{"compound": "monoclinic Pt₂SnHfS₈", "space_group": "C2/m", "system": "C2/m ordering, 33% unlike pairs", "method": "HSE06", "remark": "doubtful: it includes the strain energy of another functional's geometry", "energy relative to the C2/m ordering with 67% unlike pairs [meV per atom]": -27.98}